r2SCAN+rVV10 predicts that monoclinic C$_{16}$H$_{12}$Cl$_2$OS (P2$_1$, #4) has a S 3p electron count per atom (filled states) of 3.8, a VBM-referenced center of mass of the occupied S 3p partial DOS of -3.24 eV, a Cl 3p electron count per atom (filled states) of 5.0 and a VBM-referenced center of mass of the occupied Cl 3p partial DOS of -4.44 eV.
r²SCAN predicts that YIrGa4Al (P4/mmm) has an Y 4d electron count per atom (filled states) of 2.5, an yttrium 4d band centre (filled states only, Fermi level at zero) of -2.95 eV, an Ir 5d electron count per atom (filled states) of 8.1, an iridium 5d band centre (filled states only, Fermi level at zero) of -3.34 eV, a Ga 4s electron count per atom (filled states) of 1.1 and a gallium 4s band centre (filled states only, Fermi level at zero) of -6.87 eV.